DFT results

Formula	Symmetry	Theory	Result
tetragonal Zn2Mg2CsP3	P4/mmm, no. 123	r2SCAN meta-GGA	cell volume (16 atoms) 372.0 Å³
tetragonal NiPt3Fe2	P4/mmm, no. 123	SevenNet-l3i5 (machine-learned potential)	cell volume 82.30 Å³; number of formula units Z 1
tetragonal AuInSb2	P-4m2, no. 115	PBEsol+D3(BJ)	cell volume 121.1 Å³; number of atoms in the cell 4
orthorhombic MnK2Se2	Ibam, no. 72	r2SCAN+rVV10	cell volume (Z = 4) 586.8 Å³; volume per atom 29.34 Å³
rhombohedral PtRh3Lu2	R-3m, no. 166	DFT (PBEsol)	cell volume (hexagonal axes, 18 atoms) 304.9 Å³
L12 AlNi3	-	r2SCAN, at 300 K with vibrations	cell volume 44.36 Å³; number of atoms in the cell 4; volume per atom 11.09 Å³
clinoenstatite (MgSiO3)	P2_1/c, no. 14	SevenNet-l3i5 (machine-learned potential)	cell volume 431.6 Å³; number of formula units Z 8
monoclinic OsNiNaO4	P2/c, no. 13	r2SCAN+U	cell volume (Z = 2) 172.1 Å³